{"compound": "hexagonal BiNa3", "space_group": "P63/mmc", "system": "(0001) slab, outermost layer Na, subsurface NaBi, from the bulk band edges", "method": "HSE06", "surface ionisation energy [eV]": 2.97}